When C$_{5}$H$_{6}$AuCl$_{2}$N$_{11}$ [P$\bar{1}$, no. 2] is calculated with r²SCAN+rVV10, the energy above hull (E$_{hull}$) is 525 meV per atom, the cohesive energy is 4.23 eV/atom, the crystal density is 2.61 g/cm3 and the formation energy with SOC is 0.237 eV/atom.
We ran r²SCAN+rVV10 on C$_{17}$H$_{16}$O [P2$_{1}$, no. 4] and found that its energy above hull (E$_{hull}$) is 230 meV per atom, its cohesive energy is 5.03 eV/atom and its crystal density is 1.35 g/cm3.
We ran r²SCAN+U+rVV10 on the cesium vanadium chloride Cs$_{2}$VCl$_{6}$ [I4/mmm, no. 139] and found that its energy above hull (E$_{hull}$) is 0.0 meV per atom and its crystal density is 3.40 g/cm3.
When the actinium protactinium oxide Ac$_{2}$Pa$_{2}$O$_{7}$ [Fd$\bar{3}$m, no. 227] is calculated with r2SCAN meta-GGA, the energy above hull (E$_{hull}$) is 0.0 meV per atom, the cohesive energy is 7.40 eV/atom, the crystal density is 9.39 g/cm3 and the formation energy with SOC is -3.805 eV/atom.
We ran r²SCAN+rVV10 on the cesium erbium yttrium telluride Cs$_{3}$ErY$_{2}$Te$_{6}$ [C2/m, no. 12] (remark: 4f levels left out) and found that its energy above hull (E$_{hull}$) is 1 meV per atom, its crystal density is 5.41 g/cm3 and its formation energy with SOC is -1.649 eV/atom.
We ran r²SCAN+rVV10 on Ca$_{3}$SbP [Pmmn, no. 59] and found that its energy above hull (E$_{hull}$) is 0.0 meV per atom, its cohesive energy is 3.88 eV/atom, its crystal density is 3.17 g/cm3 and its formation energy with SOC is -1.283 eV/atom.
We ran r2SCAN meta-GGA on KCN$_{4}$HO$_{5}$ [Cc, no. 9] and found that its energy above hull (E$_{hull}$) is 408 meV per atom, its cohesive energy is 4.17 eV/atom and its crystal density is 2.14 g/cm3.
When C$_{4}$H$_{14}$Cl$_{2}$N$_{2}$S$_{2}$Te [P$\bar{1}$, no. 2] is calculated with r²SCAN+rVV10, the energy above hull (E$_{hull}$) is 85 meV per atom, the cohesive energy is 3.71 eV/atom, the crystal density is 1.97 g/cm3 and the formation energy with SOC is -0.330 eV/atom.